tetragonal Ga2ScSr [#123] was studied in r²SCAN, where its states at the Fermi level equals 0.50 per eV per atom.
tetragonal CuAgOTe [#129] was studied in r²SCAN, where its states at the Fermi level equals 0.35 per eV per atom.
rhombohedral Rh8LaCa3 [#160] was studied in r²SCAN, where its states at the Fermi level equals 0.91 per eV per atom.
orthorhombic GaPtRh [#62] was studied in r²SCAN, where its states at the Fermi level equals 0.51 per eV per atom.
tetragonal Rh2CoCr [#139] was studied in r²SCAN, where its states at the Fermi level equals 0.72 per eV per atom.
Within r²SCAN, tetragonal Co2HfMg [#123] is found to have a states at the Fermi level of 0.29 per eV per atom.
monoclinic HfLaSe3 [#12] was studied in r2SCAN+rVV10, where its states at the Fermi level equals 0.35 per eV per atom.
Within r²SCAN, tetragonal Rh2CoYB [#123] is found to have a states at the Fermi level of 0.31 per eV per atom.
Within r2SCAN+rVV10, BaAgZnBi2 [I-4m2] is found to have a states at the Fermi level of 0.35 per eV per atom.
Within r²SCAN, tetragonal Ga5Co2Hf [#139] is found to have a states at the Fermi level of 0.35 per eV per atom.
Within r²SCAN, Pd8AlSi2 [C2/m] is found to have a states at the Fermi level of 0.39 per eV per atom.
orthorhombic SrBa2Ge2 [#71] was studied in r²SCAN, where its states at the Fermi level equals 0.11 per eV per atom.